crystal  space group  theory  remark  result
Sn(SO3)2  P21/c  r2SCAN  -  unit cell volume 257.9 Å³; number of formula units Z 2
dhcp FeH  P63/mmc  r2SCAN  -  unit cell volume (Z = 4) 54.80 Å³
Zn2SnCdTe4  I-4  HSE06  -  unit cell volume 550.5 Å³; number of formula units Z 2; volume per atom 34.41 Å³
rocksalt TiN  Fm-3m  GFN1-xTB (tight binding)  -  unit cell volume (8 atoms) 73.33 Å³
Ni2In-type CoMnSi  P63/mmc  r2SCAN  -  unit cell volume 70.56 Å³; number of formula units Z 2
Sb2AsTe  R-3m  TM  -  unit cell volume (hexagonal axes) 318.1 Å³; number of atoms in the cell 12; volume per atom 26.51 Å³
PoSe2  P-1  rVV10  -  unit cell volume 89.46 Å³; number of atoms in the cell 3
NaLi2S9  Imm2  MACE-MPA-0 (machine-learned potential)  doubtful: it relaxed to a cell whose proportions differ from the given one's by over 8%  unit cell volume (Z = 2) 530.3 Å³; volume per atom 22.09 Å³
Sn3GeH4P4O12  P1  r2SCAN  -  unit cell volume 386.9 Å³; number of formula units Z 1
Mg2As2S4BrCl  Cm  B3LYP+SOC  -  unit cell volume 512.4 Å³; number of formula units Z 2; volume per atom 25.62 Å³
CoV10  C2/m  PBEsol  -  unit cell volume (Z = 2) 276.6 Å³
Pd2Ag  I4/mmm  vdW-DF-cx  -  unit cell volume (6 atoms) 92.11 Å³
NbLaN2Cl2  R3m  PET-OMat-S+D3(BJ) (machine-learned potential)  -  unit cell volume (hexagonal axes) 340.1 Å³; number of atoms in the cell 18; volume per atom 18.89 Å³
PdB  P4/nmm  r2SCAN  -  unit cell volume (4 atoms) 44.55 Å³
W2TaTi  F-43m  PET-OMat-S (machine-learned potential)  -  unit cell volume (Z = 4) 265.9 Å³; volume per atom 16.62 Å³
GaZnAg4La2  R-3m  PET-OMAD-S (machine-learned potential)  -  unit cell volume (hexagonal axes, Z = 3) 521.2 Å³
CdPbSeS  I-4m2  MACE-MPA-0 (machine-learned potential)  -  unit cell volume 410.1 Å³; number of formula units Z 4; volume per atom 25.63 Å³
AlScGe  Cmcm  r2SCAN  -  unit cell volume 214.2 Å³; number of formula units Z 4
BiTi8Hf4Sb3  Cm  r2SCAN  -  unit cell volume (32 atoms) 630.9 Å³
HgCuSI  Pna21  r2SCAN+rVV10  -  unit cell volume (Z = 4) 413.0 Å³
Mn4SbAs  P4mm  r2SCAN  -  unit cell volume 104.1 Å³; number of atoms in the cell 6
RbNa2PS4  I-42m  PET-OMat-S (machine-learned potential)  -  unit cell volume (Z = 2) 427.5 Å³
Bi3SbS3Te3  Pm  rVV10  -  unit cell volume 309.8 Å³; number of atoms in the cell 10
Ag5TlTe3  P21/m  PBE  -  unit cell volume (18 atoms) 456.5 Å³
ReGe  P213  PBEsol  -  unit cell volume 116.6 Å³; number of formula units Z 4
Ir2NiGa  P4/mmm  PET-OMat-S (machine-learned potential)  -  unit cell volume (4 atoms) 53.66 Å³; volume per atom 13.42 Å³
D1a Ni4W  -  MACE-MPA-0 (machine-learned potential)  -  unit cell volume 117.7 Å³; number of formula units Z 2
Cu2PtY3Mg3  P-62m  MS-B86bl  -  unit cell volume 195.6 Å³; number of formula units Z 1; volume per atom 21.73 Å³
PbCuLiN2  P-4m2  PET-OMat-S (machine-learned potential)  -  unit cell volume 66.95 Å³; number of formula units Z 1
alpha-VBiPbO5  -  r2SCAN  -  unit cell volume 258.6 Å³; number of formula units Z 2
W2VN3  R32  MS-PBEl  -  unit cell volume (hexagonal axes) 174.6 Å³; number of formula units Z 3; volume per atom 9.697 Å³
In6PbTlO12  R-3  r2SCAN  -  unit cell volume (hexagonal axes) 828.0 Å³; number of formula units Z 3; volume per atom 13.80 Å³